r²SCAN gives tetragonal Fe-Co-Rh-Ga compound FeCoRh4Ga2 (space group P4/mmm) a volume dependence of the magnetic moment, ∂ln m/∂ln V of 0.25 and a bulk modulus (K) of 218 GPa.

r2SCAN+U gives monoclinic MnInF5 (manganese indium fluoride) (space group C2/c) a volume dependence of the magnetic moment, ∂ln m/∂ln V of 0.01 and a bulk modulus (K) of 65.2 GPa.

r²SCAN gives hexagonal Ti-Pt-In compound Ti3Pt2In3 (space group P-62m) a volume dependence of the magnetic moment, ∂ln m/∂ln V of 1.43 and a bulk modulus (K) of 133 GPa.

r²SCAN predicts that orthorhombic Ca-La-Co compound CaLaCo2 (space group Amm2) has a volume dependence of the magnetic moment, ∂ln m/∂ln V of 0.96 and a bulk modulus (K) of 35.0 GPa.

r²SCAN gives orthorhombic ErCoGe (erbium cobalt germanide) (space group Pnma) (remark: 4f moments left out) a volume dependence of the magnetic moment, ∂ln m/∂ln V of 2.70 and a bulk modulus (K) of 100 GPa.

r²SCAN predicts that monoclinic Nd2CoGe2 (neodymium cobalt germanide) (space group C2/m) (remark: 4f moments left out) has a volume dependence of the magnetic moment, ∂ln m/∂ln V of 1.36 and a bulk modulus (K) of 68.9 GPa.

r²SCAN gives cubic Sc6TiS8 (scandium titanium sulfide) (space group Fm-3m) a volume dependence of the magnetic moment, ∂ln m/∂ln V of 0.33 and a bulk modulus (K) of 95.0 GPa.

r2SCAN+U gives cubic RbMnCl3 (rubidium manganese chloride) (space group Pm-3m) a volume dependence of the magnetic moment, ∂ln m/∂ln V of 0.12 and a bulk modulus (K) of 35.1 GPa.